{"formula": "Ce₃Ni₂Si₈", "sg": "Cmmm", "xc": "DFT-r2SCAN", "formation energy [eV/atom]": -0.62}
{"formula": "Rb₃CuI₂", "sg": "Immm", "xc": "DFT-PBEsol", "formation energy [eV/atom]": -0.85}